Crystal	Symmetry	Theory	Remark	Result
Ni3(BO3)2	Pnnm	DFT (r2SCAN)	-	volume of the conventional unit cell 198.9 Å³; number of atoms in the cell 22; volume per atom 9.040 Å³
trigonal Ca$_2$AuC$_6$	P$\bar{3}$m1	DFT (r2SCAN)	-	volume of the unit cell (9 atoms) 127.5 Å³
tetragonal Ca$_5$Pb$_4$Al	P4/mmm	hybrid DFT (HSE06)	-	unit cell volume (10 atoms) 292.4 Å³
Ta2ZnC	R-3m	PET-MAD-S 1.6 (machine-learned potential)	-	unit cell volume (hexagonal axes) 168.3 Å³; number of formula units Z 3; volume per atom 14.03 Å³
hexagonal CeNiSn	P6$_3$/mmc	DFT-PBE	-	conventional cell volume (6 atoms) 138.0 Å³; volume per atom 23.00 Å³
cubic Sr$_2$NiRhO$_6$	Fm$\bar{3}$m	r2SCAN+U	-	cell volume (Z = 4) 480.8 Å³; volume per atom 12.02 Å³
TaNbVN3	P-6	DFT (r2SCAN)	-	cell volume V 63.92 Å³; number of atoms in the cell 6
cubic TiMo$_3$	Fm$\bar{3}$m	r2SCAN+rVV10	-	unit cell volume (16 atoms) 248.4 Å³
tetragonal V$_3$Cu$_2$	I4/mmm	DFT (r2SCAN)	-	cell volume V (10 atoms) 125.4 Å³
Cs3FI2	P-3m1	DFT (r2SCAN)	-	cell volume V 274.0 Å³; number of atoms in the cell 6; volume per atom 45.66 Å³
claudetite I (arsenic trioxide)	-	optB88-vdW	-	cell volume (20 atoms) 318.0 Å³; volume per atom 15.90 Å³
tetragonal Pt$_5$Sn$_2$	P4/mmm	optB86b-vdW	-	conventional cell volume (7 atoms) 124.0 Å³; volume per atom 17.72 Å³
LiPOF4	C2/c	hybrid DFT (HSE06)	-	unit cell volume 318.1 Å³; number of formula units Z 4
orthorhombic Sr$_2$Au$_3$As	Fmmm	DFT (r2SCAN)	-	volume of the conventional unit cell 1209 Å³; number of atoms in the cell 48
orthorhombic NbRu$_3$P$_2$	Pmc2$_1$	DFT (r2SCAN)	-	cell volume (Z = 2) 163.6 Å³
Pt4Ni3Pd3Cu2	I4/mmm	DFT (r2SCAN)	doubtful	volume of the conventional unit cell (24 atoms) 325.3 Å³
cubic Al$_4$P$_3$N	P$\bar{4}$3m	DFT (LDA)	-	volume of the conventional unit cell 135.7 Å³; number of formula units Z 1
Sc3Cu	Pnma	r2SCAN+D3(BJ)-ATM	-	volume of the unit cell 328.7 Å³; number of atoms in the cell 16
mitrofanovite Pt$_3$Te$_4$	-	PET-OMAD-S (machine-learned potential)	-	unit cell volume (hexagonal axes, Z = 3) 487.0 Å³
GeBiSbTe4	I-4m2	DFT-PBE	-	conventional cell volume 464.4 Å³; number of atoms in the cell 14; volume per atom 33.17 Å³
tetragonal Sr$_2$ZrSnO$_6$	I4/m	MACE-MPA-0 (machine-learned potential)	-	volume of the conventional unit cell 280.7 Å³; number of atoms in the cell 20; volume per atom 14.04 Å³
rhombohedral HfTi$_3$C$_3$Si	R3m	MACE-MPA-0 (machine-learned potential)	-	conventional cell volume (hexagonal axes) 297.6 Å³; number of atoms in the cell 24
orthorhombic CoPt$_3$Ni$_3$	Imm2	SevenNet-0 (machine-learned potential)	-	volume of the unit cell 184.1 Å³; number of atoms in the cell 14
Bi2Sb3As3O12	P-1	DFT (r2SCAN)	-	volume of the unit cell 676.4 Å³; number of formula units Z 2; volume per atom 16.91 Å³
tetragonal Sr$_2$ZrRuO$_6$	I4/m	DFT-PBEsol	-	unit-cell volume (Z = 2) 256.5 Å³
monoclinic Ba$_2$Lu$_2$O$_5$	C2/m	DFT-PBEsol	-	volume of the unit cell (18 atoms) 314.7 Å³
monoclinic Cd$_{30}$SnSe$_{22}$S$_{10}$	Cm	r2SCAN+rVV10	-	cell volume V (Z = 2) 3444 Å³; volume per atom 27.33 Å³
tetragonal CsKAl$_2$Pb$_2$	P4mm	DFT (r2SCAN)	-	volume of the unit cell (6 atoms) 209.5 Å³
hexagonal Sc$_3$RhAl$_3$Ge$_2$	P$\bar{6}$2m	r2SCAN+rVV10	-	volume of the conventional unit cell (9 atoms) 154.9 Å³; volume per atom 17.21 Å³
triclinic Na$_2$InBiIBr$_5$	P1	PET-OMat-S (machine-learned potential)	-	cell volume V (10 atoms) 368.8 Å³
triclinic PdFeCu$_3$Ni$_2$	P1	DFT (r2SCAN)	-	unit cell volume (Z = 1) 82.74 Å³; volume per atom 11.82 Å³
rhombohedral HgScF$_4$	R$\bar{3}$m	SevenNet-0 (machine-learned potential)	-	unit cell volume (hexagonal axes) 265.1 Å³; number of formula units Z 3